Calculated properties

At the r2SCAN with HSE06's shift level, amorphous Si72Ca28 oxynitride with 67% N (remark: a learned potential made the glass) shows a calculated Tauc-plot optical bandgap of 4.651 eV and a n(633 nm) of 1.908. According to r2SCAN+D3(BJ), TiNb2MoS8 [Imm2] (external pressure of 0.5 GPa) has an average volume per atom of 18.8 Å³ per atom. At the r2SCAN meta-GGA level, the (010) Ruddlesden–Popper La4Co3O10 surface [P2_1/c] (terminated by half a plane of O over O, pattern: 1 of 2 that end so) shows an outward shift δz of outer O atoms with respect to mid-slab of -0.31 angstrom. According to r2SCAN+rVV10 with HSE06 band edges, P_S in Ag3NbS4 [P-43m] (under the most favorable growth conditions for the defect) has a defect formation energy ΔHD,q (q = 0, EF = EV) of 2.72 eV and a defect formation energy ΔHD,q (q = -1, EF = EV) of 3.73 eV.